Simulation summary

crystal; symmetry; method; result; measured
Mn7Fe; Fm-3m; r²SCAN; shear modulus 70 GPa; -
Ti4AgIn5; P4/mmm; r²SCAN; "shear modulus 50.9 GPa; Young's modulus 128 GPa; Poisson ratio 0.26; density 7.54 g/cm³; hydrostatic bulk modulus 89.6 GPa; universal anisotropy index 0.42"; -
Pb2CrF7; P21/c; r2SCAN+U; "shear modulus 10.9 GPa; Young's modulus 29.8 GPa; Poisson ratio 0.36; density 6.83 g/cm³; hydrostatic bulk modulus 22.3 GPa; universal anisotropy index 26"; -
CaSn2O5; P-1; r²SCAN; "shear modulus 56.2 GPa; Young's modulus 150 GPa; Poisson ratio 0.33; density 5.66 g/cm³; hydrostatic bulk modulus 146 GPa; universal anisotropy index 0.76"; -
C20H40CoN4O12; P-1; r2SCAN+rVV10; "shear modulus 5.8 GPa; Young's modulus 15.2 GPa; Poisson ratio 0.31; density 1.47 g/cm³; hydrostatic bulk modulus 12.1 GPa; universal anisotropy index 3.9"; -
Ti2FeSi2; C2/m; r²SCAN; "shear modulus 99.0 GPa; Young's modulus 243 GPa; Poisson ratio 0.23; density 4.94 g/cm³; hydrostatic bulk modulus 149 GPa; universal anisotropy index 0.31"; -
CaMnNiAs2; I-4m2; r²SCAN; "shear modulus 23.5 GPa; Young's modulus 62.2 GPa; Poisson ratio 0.32; density 5.58 g/cm³; hydrostatic bulk modulus 50.4 GPa; universal anisotropy index 2.1"; -
SrCe2PN5; I4/mcm; r²SCAN; "shear modulus 86.7 GPa; Young's modulus 220 GPa; Poisson ratio 0.27; density 6.47 g/cm³; hydrostatic bulk modulus 157 GPa; universal anisotropy index 0.26"; -
AsTe3; R-3m; r2SCAN+rVV10; "shear modulus 12 GPa; Young's modulus 34 GPa"; -
Ta5Mo4Zn; P4/mmm; r²SCAN; "shear modulus 75.7 GPa; Young's modulus 204 GPa; Poisson ratio 0.35; density 13.6 g/cm³; hydrostatic bulk modulus 221 GPa; universal anisotropy index 0.19"; -
RbErS2; R-3m; r2SCAN+rVV10; "shear modulus 31.9 GPa; Young's modulus 79.1 GPa; Poisson ratio 0.24; density 5.00 g/cm³; hydrostatic bulk modulus 50.7 GPa; universal anisotropy index 0.59"; -
YTh4CoPd14; C2/m; r²SCAN; "shear modulus 51 GPa; Young's modulus 136 GPa"; -
SnB2O3F2; P31m; r²SCAN; "shear modulus 51.6 GPa; Young's modulus 122 GPa; Poisson ratio 0.18; density 4.46 g/cm³; hydrostatic bulk modulus 46.8 GPa; universal anisotropy index 2.8"; -
ordered Rb0.25Na0.75Li3SiO4; I4/m; r²SCAN; "shear modulus 42.4 GPa; Young's modulus 108 GPa; Poisson ratio 0.27; density 2.72 g/cm³; hydrostatic bulk modulus 77.3 GPa; universal anisotropy index 0.20"; -
CsSbO3; Fd-3m; r2SCAN+rVV10; "shear modulus 77 GPa; Young's modulus 193 GPa"; -
Ag6Ga3Al2; R-3m; r²SCAN; "shear modulus 17.3 GPa; Young's modulus 48.8 GPa; Poisson ratio 0.41; density 8.18 g/cm³; hydrostatic bulk modulus 93.2 GPa; universal anisotropy index 3.7"; -
Ca3Ag4Al2; C2/m; r²SCAN; "shear modulus 21.2 GPa; Young's modulus 56.1 GPa; Poisson ratio 0.32; density 4.86 g/cm³; hydrostatic bulk modulus 50.4 GPa; universal anisotropy index 0.52"; -
Nb4SiC2; Cmcm; r²SCAN; "shear modulus 120 GPa; Young's modulus 308 GPa"; -
Pr2Fe2Si2C; C2/m; r²SCAN; "shear modulus 59.9 GPa; Young's modulus 146 GPa; Poisson ratio 0.22; density 6.23 g/cm³; hydrostatic bulk modulus 84.5 GPa; universal anisotropy index 1.2"; -
Zr6MoCl12; R-3; r²SCAN; "shear modulus 14 GPa; Young's modulus 34 GPa"; -
IrPdZn4; C2/m; r²SCAN; "shear modulus 47.9 GPa; Young's modulus 130 GPa; Poisson ratio 0.36; density 11.2 g/cm³; hydrostatic bulk modulus 154 GPa; universal anisotropy index 1.6"; -
ordered Hg0.8Cd0.2Te; P3m1; r2SCAN+rVV10; "shear modulus 13 GPa; Young's modulus 35 GPa"; Hg0.8Cd0.2Te (alloy, F-43m): Young's modulus 48.1 GPa (single crystal, (111) face, Bridgman-grown)
Ru3PdAl4; Pmmm; r²SCAN; "shear modulus 118 GPa; Young's modulus 298 GPa; Poisson ratio 0.26; density 8.01 g/cm³; hydrostatic bulk modulus 209 GPa; universal anisotropy index 0.02"; -
BiTi2TaO8; C2/m; r²SCAN; "shear modulus 63.8 GPa; Young's modulus 158 GPa; Poisson ratio 0.24; density 6.64 g/cm³; hydrostatic bulk modulus 74.7 GPa; universal anisotropy index 3.1"; -